DFT results

compound, space group, case, theory, remark, initial state part of the shift [eV]
Sr2Cu3O5, "Cmmm, No. 65", "inner-shell 2p electrons of Cu atoms, reference: copper, in space group 225", r2SCAN, "Divalent Cu's line probably comes out about 2 eV too low, so even the shift's sign may be wrong", 0.07
CuNbO3F, "P-1, No. 2", "inner-shell 2p electrons of Cu atoms, reference: copper, in space group 225", r2SCAN, "Divalent Cu's line probably comes out about 2 eV too low, so even the shift's sign may be wrong", -0.88